HSE06 run on Co3V2O8 (Cmc21) finished: calculated VBM–CBM gap = 3.31 eV
r2SCAN+rVV10 run on Tl3Sm2ErSe6 (C2/m) finished: Er–Se nearest-neighbor distance = 2.84 Å, Sm–Se nearest-neighbor distance = 2.92 Å, Tl–Se nearest-neighbor distance = 3.28 Å
r2SCAN+U+rVV10 run on Li2MnI5 (Cm) finished: electron effective mass m* = 0.53 m₀
r2SCAN run on HfPd6Cu5 (Cmmm) finished: ε″ (interband, 0.5 eV) = 55, ε″ (interband, 0.75 eV) = 34, ε″ (interband, 1 eV) = 24, ε″ (interband, 1.25 eV) = 28, ε″ (interband, 1.5 eV) = 26, ε″ (interband, 2 eV) = 24
HSE06 run on Al3B2P3As2 (R3m) (remark: doubtful: it includes the strain energy of another functional's geometry) finished: E_f = -0.30 eV atom⁻¹
r2SCAN with HSE06 band edges run on alpha-Mg2V2O7, vanadium interstitial finished: (+1/0) defect level above the top of the valence band = 3.47 eV, (+1/0) defect level below the bottom of the conduction band = 1.31 eV, (0/-1) defect level above the top of the valence band = 3.94 eV, (0/-1) defect level below the bottom of the conduction band = 0.84 eV
r2SCAN+rVV10 run on Li8Ga3C18 (P3m1) finished: E_f = -0.09 eV atom⁻¹
HSE06 run on Ba2CrN3 (P-1) finished: calculated direct band gap = 1.70 eV, calculated band-gap energy (incl. SOC) = 1.66 eV